Calculations on ScZnGe2 (space group I4/mmm) with r²SCAN yield an E_hull of 49 meV atom⁻¹, a crystal binding energy relative to isolated atoms of 3.73 eV/atom, a DOS at EF of 0.29 per eV per atom, a bare electronic specific heat coefficient γ of 2.76 mJ/(mol K²) and a density of 6.16 g cm⁻³.
Calculations on Pd8Bi2Sb (space group C2/m, no. 12) with r²SCAN yield an E_hull of 28 meV atom⁻¹, a crystal binding energy relative to isolated atoms of 3.92 eV/atom, a DOS at EF of 0.42 per eV per atom, a bare electronic specific heat coefficient γ of 11.0 mJ/(mol K²), a density of 12 g cm⁻³ and a formation energy per atom including spin-orbit coupling of -0.251 eV/atom.
Calculations on MgNi2Bi4 (space group Cmcm, no. 63) with PBEsol+DMFT at 600 K with a fixed double counting yield a magnetic-ion contribution to the states at the poorer edge of the DMFT gap (0 if there is no gap or a wide band sets it) of 0.00 % and an electronic heat capacity coefficient by DMFT of 8.4 mJ/(mol K²).
Calculations on SiCN glass (atomic ratio Si:C:N = 52:23:25, 2.590 g/cm3) with r2SCAN+rVV10 (remark: a learned potential made the glass) yield a phonon entropy at room temperature of 1.43 k_B per atom and a zero-point vibrational energy of 95.5 meV atom⁻¹.
With PBEsol+DMFT, we obtain for the (110) surface of RuIrCuAl (space group P4mm) (6.1 Å film) a Sommerfeld parameter γ of 10.764 mJ/(mol K²).
With r2SCAN, quasi-harmonic to first order, at constant pressure, with the electrons' part, if any, we obtain for CoCu3Al4 (space group P4/mmm, no. 123) a r2SCAN isobaric heat capacity at room temperature of 185.6 J/(mol K).
With r²SCAN, we obtain for Nb4GaB2P (space group P-6m2, no. 187) an E_hull of 73 meV atom⁻¹, a crystal binding energy relative to isolated atoms of 6.28 eV/atom, a DOS at EF of 0.20 per eV per atom, a bare electronic specific heat coefficient γ of 3.84 mJ/(mol K²) and a density of 6.99 g cm⁻³.
With PBEsol+DMFT, we obtain for Ti2Fe (space group I4/mmm, no. 139) a Sommerfeld parameter γ of 11.193 mJ/(mol K²).
Calculations on La8RuAu5 (space group I-4, no. 82) with r²SCAN yield an E_hull of 56 meV atom⁻¹, a crystal binding energy relative to isolated atoms of 4.60 eV/atom, a DOS at EF of 1.08 per eV per atom, a bare electronic specific heat coefficient γ of 35.7 mJ/(mol K²), a density of 9.03 g cm⁻³ and a formation energy per atom including spin-orbit coupling of -0.703 eV/atom.
Calculations on AgZn6Ga2 (space group Immm) with r²SCAN yield an E_hull of 48 meV atom⁻¹, a crystal binding energy relative to isolated atoms of 1.90 eV/atom, a DOS at EF of 0.21 per eV per atom, a bare electronic specific heat coefficient γ of 4.41 mJ/(mol K²) and a density of 7.21 g cm⁻³.
With PBEsol+DMFT, we obtain for ZrCo2Ga (space group Fm-3m, no. 225) (cell parameters taken from ZrPd2Ga) a Sommerfeld parameter γ of 45.96 mJ/(mol K²).
Calculations on Sc4CoRu3 (space group I4/mmm, no. 139) with r²SCAN yield an E_hull of 8 meV atom⁻¹, a crystal binding energy relative to isolated atoms of 5.47 eV/atom, a DOS at EF of 0.65 per eV per atom, a bare electronic specific heat coefficient γ of 12.32 mJ/(mol K²) and a density of 6.95 g cm⁻³.